Computed values

We ran r²SCAN+rVV10 on Pb<sub>2</sub>SSe (Amm2) and found that its unit cell volume is 217.7 Å³ and its number of formula units Z is 2.
When K<sub>2</sub>Na<sub>3</sub>Br<sub>5</sub> (C2/m) is calculated with PET-MAD-S 1.6+D3(BJ) (machine-learned potential), the unit cell volume (20 atoms) is 597.5 Å³.
We ran r²SCAN on Rh<sub>4</sub>As<sub>4</sub>Se<sub>3</sub>S (Cm) and found that its unit cell volume is 430.3 Å³ and its number of formula units Z is 2.
We ran EAM (force field) on W<sub>6</sub>Mo (R-3) and found that its unit cell volume (hexagonal axes, 21 atoms) is 333.1 Å³.
We ran PET-OMAD-S (machine-learned potential) on TiGe (P4/mmm) (remark: doubtful: it relaxed to a cell whose proportions differ from the given one's by over 8%) and found that its unit cell volume is 101.0 Å³, its number of formula units Z is 3 and its volume per atom is 16.84 Å³.
When HfTiGe<sub>2</sub>O<sub>8</sub> (Imm2) is calculated with r²SCAN, the unit cell volume is 250.2 Å³, the number of formula units Z is 2 and the volume per atom is 10.42 Å³.
We ran r²SCAN on Li<sub>2</sub>Zr<sub>7</sub>S<sub>9</sub> (P-3m1) and found that its unit cell volume is 319.5 Å³ and its number of atoms in the cell is 18.
When TiSi<sub>2</sub>C<sub>3</sub> (P3m1) is calculated with rVV10, the unit cell volume is 65.42 Å³ and the number of atoms in the cell is 6.
We ran r²SCAN+rVV10 on CsAuBr3 (C2/m) and found that its unit cell volume is 684.2 Å³, its number of formula units Z is 4 and its volume per atom is 34.21 Å³.
When HgCd<sub>3</sub>S<sub>3</sub>Te (Cm) is calculated with GGA-PBEsol, the unit cell volume is 430.6 Å³ and the number of atoms in the cell is 16.
We ran r²SCAN+U on AgCu<sub>4</sub>(AsO<sub>4</sub>)<sub>3</sub> (C2/c) and found that its unit cell volume is 969.6 Å³, its number of atoms in the cell is 80 and its volume per atom is 12.12 Å³.
We ran PET-OMat-S (machine-learned potential) on RbAg<sub>3</sub>Se<sub>2</sub> (C2/m) and found that its unit cell volume is 622.5 Å³ and its number of formula units Z is 4.
We ran r²SCAN on chalcopyrite ZnSnP<sub>2</sub> (I-42d) and found that its unit cell volume is 361.4 Å³ and its number of formula units Z is 4.
We ran r²SCAN+rVV10 on Sc<sub>2</sub>Ti<sub>2</sub>O<sub>7</sub> (C2/m) and found that its unit cell volume is 285.6 Å³ and its number of atoms in the cell is 22.
When Na<sub>2</sub>LiRhH<sub>4</sub> (Cmcm) is calculated with r²SCAN, the unit cell volume is 385.0 Å³, the number of formula units Z is 4 and the volume per atom is 12.03 Å³.
We ran PBE+U on LaMn<sub>3</sub>F<sub>15</sub> (R3m) and found that its unit cell volume (hexagonal axes, Z = 3) is 811.7 Å³ and its volume per atom is 14.24 Å³.